Calculated properties

r2SCAN meta-GGA predicts that W$_{7}$Ti$_{2}$CsSi$_{18}$N$_{36}$ in #187 has a total spin moment of 0.98 μB/formula unit. DFT (PBE) predicts that NaSbBF$_{7}$ in #31 has a net moment per formula unit of 0.00 μB. r2SCAN+U gives TiMnO$_{4}$ in #12 a total spin moment per formula unit of 0.00 μB. r2SCAN+SOC gives NdReGe in P4/nmm (remark: another spin order may be lower) a net magnetic moment of 3.32 μB per formula unit. r2SCAN meta-GGA predicts that InCo$_{6}$N$_{3}$ in #63 (remark: the magnetic order is undecided) has a magnetic moment per formula unit of 10.08 μB. WC gives B20 manganese monosilicide a total spin moment per formula unit of 0.92 μB. HSE06+D3 gives ClF$_2$In in Cmcm a total spin moment of 0.00 μB/formula unit. vdW-DF2 gives RuK$_{2}$ClBr$_{5}$ in #107 (remark: another spin order may be lower) a total magnetic moment of 2.00 μB/formula unit. r2SCAN meta-GGA predicts that Li$_{5}$Cs$_{3}$Ge$_{2}$ in #164 has a net moment per formula unit of 0.00 μB. r2SCAN+U predicts that In$_{2}$MnNiO$_{6}$ in #14 has a net magnetic moment of 5.0 μB/formula unit. DFT (PBE) gives CsBC$_{2}$O$_{6}$ in #9 a net moment of 0.00 μB/formula unit. DFT (PBEsol) gives Ag3CrF7 in Cm a total spin moment of 2.00 μB per formula unit. r2SCAN+rVV10 predicts that BeRbBr$_{3}$ in #71 has a total spin moment of 0.00 μB/formula unit. r2SCAN meta-GGA predicts that FeNi in #129 has a total spin moment of 3.39 μB per formula unit. r2SCAN meta-GGA gives Nb$_{4}$Na$_{3}$O$_{8}$ in #187 a total magnetic moment of 0.00 μB per formula unit. r2SCAN meta-GGA gives Ba2SnBrF5 in P4mm a net magnetic moment of 0.00 μB per formula unit. r2SCAN+U predicts that VNiO$_{3}$ in #5 has a net moment of 3.0 μB per formula unit. r2SCAN+rVV10 gives AgLa$_{5}$Te$_{4}$ in #71 a total spin moment per formula unit of 0.00 μB. r2SCAN meta-GGA predicts that Zn$_{2}$PdMg in #216 has a magnetic moment of 0.00 μB/formula unit. TPSS predicts that Ru$_{3}$Sr$_{2}$BaO$_{9}$ in #65 (remark: another spin order may be lower) has a net moment per formula unit of 6.01 μB. r2SCAN+U predicts that CoAs$_{2}$Te$_{2}$O$_{10}$ in #2 has a net magnetic moment of 0.00 μB/formula unit. r2SCAN meta-GGA gives HfPt8 in I4/mmm a magnetic moment per formula unit of 0.00 μB. r2SCAN meta-GGA predicts that Ni$_{13}$Mg$_{2}$Ca$_{3}$ in #166 has a net magnetic moment of 4.72 μB per formula unit. r2SCAN meta-GGA predicts that Cs2TiGeO5 in R3 has a total magnetic moment of 0.00 μB per formula unit.